Within HSE06+SOC, an AlGaN (12.5% Al)/InGaN (31.25% In) heterostructure (substrate: In0.125Ga0.875N(0001)) is found to have a conduction band step from the first layer to the second layer of -0.880 eV and a calculated band gap Eg of the first layer of 3.25 eV.
Within HSE06+SOC, an AlAsP (43.75% P)/GaAs heterostructure (substrate: GaAs(001)) is found to have a conduction band step from the first layer to the second layer of 0.120 eV, a valence band step from the second layer to the first layer of -0.730 eV, a calculated band gap Eg of the first layer of 1.914 eV and a calculated band gap Eg of the second layer of 1.304 eV.
Within HSE06+SOC, Si/Si0.59375Ge0.40625 on Si(110) is found to have a conduction band step from the first layer to the second layer of 0.095 eV, a valence band step from the second layer to the first layer of -0.445 eV, a calculated band gap Eg of the first layer of 1.123 eV and a calculated band gap Eg of the second layer of 0.772 eV.
Within a dielectric-dependent hybrid+SOC, a LaGa0.5Sc0.5O3/KNbO3 heterostructure (substrate: SrSnO3(001)) (remark: this method failed a lab check: barrier for electrons) is found to have a conduction band step from the first layer to the second layer of -3.415 eV.
Within HSE06+SOC, an In0.5625Ga0.4375As0.5625P0.4375/In0.6875Ga0.3125As0.8125P0.1875 heterostructure (substrate: InP(001)) is found to have a conduction band step from the first layer to the second layer of -0.203 eV, a valence band step from the second layer to the first layer of -0.078 eV, a calculated band gap Eg of the first layer of 0.942 eV and a calculated band gap Eg of the second layer of 0.660 eV.
an Al0.0625Ga0.9375As0.4375P0.5625/GaAs heterostructure (substrate: GaAs(001)) was studied in HSE06+SOC, where its conduction band step from the first layer to the second layer equals -0.228 eV, its valence band step from the second layer to the first layer equals -0.195 eV, its calculated band gap Eg of the first layer equals 1.727 eV and its calculated band gap Eg of the second layer equals 1.304 eV.
Within HSE06+SOC, an AlGaSb (68.75% Al)/In0.125Ga0.875As0.4375Sb0.5625 heterostructure (substrate: InAs(001)) is found to have a conduction band step from the first layer to the second layer of -0.862 eV, a valence band step from the second layer to the first layer of -0.139 eV, a calculated band gap Eg of the first layer of 1.298 eV and a calculated band gap Eg of the second layer of 0.297 eV.
Within HSE06+SOC, a Si/SiGe (21.875% Ge) heterostructure (substrate: Si0.78125Ge0.21875(001)) is found to have a conduction band step from the first layer to the second layer of 0.180 eV, a valence band step from the second layer to the first layer of -0.122 eV, a calculated band gap Eg of the first layer of 0.979 eV and a calculated band gap Eg of the second layer of 1.037 eV.